formula, functional, remark, result
melt-quenched amorphous Si0.73Zr0.12Ti0.09B0.06O1.97, r²SCAN+rVV10, a learned potential made the glass; this method failed its lab check; its conductivities tend to be low, Allen-Feldman thermal conductivity (100 K) 0.424 W/(m K); Allen-Feldman thermal conductivity (150 K) 0.566 W/(m K); Allen-Feldman thermal conductivity (200 K) 0.663 W/(m K); Allen-Feldman thermal conductivity (250 K) 0.733 W/(m K); Allen-Feldman thermal conductivity (400 K) 0.863 W/(m K); Allen-Feldman thermal conductivity (500 K) 0.911 W/(m K)
melt-quenched amorphous Bi0.66Nb0.34O1.84, r²SCAN+rVV10, a learned potential made the glass; this method failed its lab check; its conductivities tend to be low, Allen-Feldman thermal conductivity (100 K) 0.300 W/(m K); Allen-Feldman thermal conductivity (150 K) 0.398 W/(m K); Allen-Feldman thermal conductivity (200 K) 0.471 W/(m K); Allen-Feldman thermal conductivity (250 K) 0.523 W/(m K); Allen-Feldman thermal conductivity (400 K) 0.607 W/(m K); Allen-Feldman thermal conductivity (500 K) 0.633 W/(m K)
melt-quenched amorphous InZnOx (In:Zn = 71:29), r²SCAN+rVV10, a learned potential made the glass; this method failed its lab check; its conductivities tend to be low, Allen-Feldman thermal conductivity (100 K) 0.471 W/(m K); Allen-Feldman thermal conductivity (150 K) 0.612 W/(m K); Allen-Feldman thermal conductivity (200 K) 0.707 W/(m K); Allen-Feldman thermal conductivity (250 K) 0.772 W/(m K); Allen-Feldman thermal conductivity (400 K) 0.867 W/(m K); Allen-Feldman thermal conductivity (500 K) 0.895 W/(m K)
melt-quenched amorphous Se0.7Te0.25P0.05, r²SCAN+rVV10, a learned potential made the glass; this method failed its lab check; its conductivities tend to be low, Allen-Feldman thermal conductivity (100 K) 0.128 W/(m K); Allen-Feldman thermal conductivity (150 K) 0.133 W/(m K); Allen-Feldman thermal conductivity (200 K) 0.135 W/(m K); Allen-Feldman thermal conductivity (250 K) 0.135 W/(m K); Allen-Feldman thermal conductivity (400 K) 0.136 W/(m K); Allen-Feldman thermal conductivity (500 K) 0.137 W/(m K)
amorphous Zn71In29 oxide, r²SCAN+rVV10, a learned potential made the glass; this method failed its lab check; its conductivities tend to be low, Allen-Feldman thermal conductivity (100 K) 0.467 W/(m K); Allen-Feldman thermal conductivity (150 K) 0.598 W/(m K); Allen-Feldman thermal conductivity (200 K) 0.685 W/(m K); Allen-Feldman thermal conductivity (250 K) 0.744 W/(m K); Allen-Feldman thermal conductivity (400 K) 0.830 W/(m K); Allen-Feldman thermal conductivity (500 K) 0.855 W/(m K)
melt-quenched amorphous Al0.59Li0.34Si0.07O1.2, r²SCAN+rVV10, a learned potential made the glass; this method failed its lab check; its conductivities tend to be low, Allen-Feldman thermal conductivity (100 K) 0.566 W/(m K); Allen-Feldman thermal conductivity (150 K) 0.863 W/(m K); Allen-Feldman thermal conductivity (200 K) 1.08 W/(m K); Allen-Feldman thermal conductivity (250 K) 1.24 W/(m K); Allen-Feldman thermal conductivity (400 K) 1.49 W/(m K); Allen-Feldman thermal conductivity (500 K) 1.58 W/(m K)
melt-quenched amorphous Nb0.35Ti0.07Te0.58O2.17, r²SCAN+rVV10, a learned potential made the glass; this method failed its lab check; its conductivities tend to be low, Allen-Feldman thermal conductivity (100 K) 0.332 W/(m K); Allen-Feldman thermal conductivity (150 K) 0.446 W/(m K); Allen-Feldman thermal conductivity (200 K) 0.528 W/(m K); Allen-Feldman thermal conductivity (250 K) 0.586 W/(m K); Allen-Feldman thermal conductivity (400 K) 0.681 W/(m K); Allen-Feldman thermal conductivity (500 K) 0.712 W/(m K)
melt-quenched amorphous Si0.56Al0.38Ca0.06O1.75, r²SCAN+rVV10, a learned potential made the glass; this method failed its lab check; its conductivities tend to be low, Allen-Feldman thermal conductivity (600 K) 1.11 W/(m K)
melt-quenched amorphous Ta0.78Si0.22O2.39, r²SCAN+rVV10, a learned potential made the glass; this method failed its lab check; its conductivities tend to be low, Allen-Feldman thermal conductivity (600 K) 0.768 W/(m K)
amorphous Al44Nb29Hf27 oxide, r²SCAN+rVV10, a learned potential made the glass; this method failed its lab check; its conductivities tend to be low, Allen-Feldman thermal conductivity (600 K) 1.07 W/(m K)
amorphous La50Nb19Si17Bi14 oxide, r²SCAN+rVV10, a learned potential made the glass; this method failed its lab check; its conductivities tend to be low, Allen-Feldman thermal conductivity (100 K) 0.358 W/(m K); Allen-Feldman thermal conductivity (150 K) 0.465 W/(m K); Allen-Feldman thermal conductivity (200 K) 0.538 W/(m K); Allen-Feldman thermal conductivity (250 K) 0.588 W/(m K); Allen-Feldman thermal conductivity (400 K) 0.665 W/(m K); Allen-Feldman thermal conductivity (500 K) 0.689 W/(m K)
amorphous Al55Si30La15 oxynitride with 26% N, r²SCAN+rVV10, a learned potential made the glass; this method failed its lab check; its conductivities tend to be low, Allen-Feldman thermal conductivity (100 K) 0.411 W/(m K); Allen-Feldman thermal conductivity (150 K) 0.619 W/(m K); Allen-Feldman thermal conductivity (200 K) 0.774 W/(m K); Allen-Feldman thermal conductivity (250 K) 0.888 W/(m K); Allen-Feldman thermal conductivity (400 K) 1.08 W/(m K); Allen-Feldman thermal conductivity (500 K) 1.15 W/(m K)